Simulation summary

| crystal | space group | system | functional | result |
|---|---|---|---|---|
| Ga3YN4 | R3m, rhombohedral | - | DFT (PBEsol) | lowest zone-center optical phonon frequency (negative if imaginary) 41.25 cm^-1; mean clamped-ion dielectric constant 6.999; direction-averaged n(0) 2.646 |
| CdZn4S3Te2 | R3m | at 1 GPa | Stillinger-Weber (force field) | lowest zone-center optical phonon frequency (negative if imaginary) 42.40 cm^-1 |